First-principles data

DFT (PBEsol) predicts that cubic K2NaUCl6 (Fm-3m) (remark: another spin order may be lower) has a magnetic moment of 3.0 μB/formula unit. DFT (PBE) gives monoclinic Cs2Cu5Au13 (C2/m) a magnetic moment of 0.00 μB/formula unit. DFT (PBEsol) predicts that cubic Ni4CrSe8 (F-43m) (remark: not the ground state) has a magnetic moment of 2.02 μB/formula unit. DFT-LDA gives trigonal BaMn2Bi2 (P-3m1) (remark: not the ground state) a magnetic moment of 9.16 μB/formula unit. r2SCAN meta-GGA predicts that orthorhombic KCu2S3 (Cmcm) has a magnetic moment of 0.00 μB/formula unit. r2SCAN meta-GGA gives PbPt2O4 (P-1) a magnetic moment of 0.00 μB/formula unit. r2SCAN meta-GGA gives orthorhombic PbRuS4 (Cmmm) a magnetic moment of 0.00 μB/formula unit. r2SCAN meta-GGA gives cubic plutonium selenide (Fm-3m) (remark: another spin order may be lower) a magnetic moment of 5.78 μB/formula unit. r2SCAN meta-GGA predicts that monoclinic Pr2CuGe6 (C2/m) (remark: 4f moments left out) has a magnetic moment of 0.00 μB/formula unit. r2SCAN meta-GGA gives cubic YCu3O4 (Pm-3n) a magnetic moment of 0.00 μB/formula unit. DFT (PBE) predicts that L12 trinickel silicide has a magnetic moment of 0.00 μB/formula unit. r2SCAN meta-GGA gives orthorhombic CoAlO3 (Pna21) a magnetic moment of 0.00 μB/formula unit. r2SCAN meta-GGA gives cubic Co3PtMn4 (Im-3m) (remark: another spin order may be lower) a magnetic moment of 17.14 μB/formula unit. r2SCAN meta-GGA gives FeNbO4 (Cmmm) a magnetic moment of 0.00 μB/formula unit. r2SCAN meta-GGA predicts that monoclinic dilithium iron disulfide (P21/m) has a magnetic moment of 0.00 μB/formula unit. PBEsol+SOC gives monoclinic MnS6F2 (C2/m) (remark: not the ground state) a magnetic moment of 5.00 μB/formula unit. LAK predicts that tetragonal SrMnSb2 (P4/nmm) has a magnetic moment of 0.00 μB/formula unit. r²SCAN+U gives monoclinic ZnNi4O5 (C2/m) a magnetic moment of 0.00 μB/formula unit. r2SCAN meta-GGA predicts that monoclinic La4GdO7 (Cm) (remark: the magnetic order is undecided) has a magnetic moment of 0.00 μB/formula unit. r2SCAN meta-GGA gives TaV5Mn6 (Cmmm) a magnetic moment of 2.00 μB/formula unit. r²SCAN+rVV10 predicts that ilmenite-type manganese metastannate (remark: not the ground state) has a magnetic moment of 5.0 μB/formula unit. r²SCAN+rVV10 gives rhombohedral Ga2WN4 (R-3) a magnetic moment of 0.00 μB/formula unit. r²SCAN+rVV10 gives rhombohedral Sn3AsBr3 (R3m) a magnetic moment of 0.00 μB/formula unit. DFT (PBE) predicts that hexagonal CuTa2WS6 (P6322) has a magnetic moment of 0.00 μB/formula unit.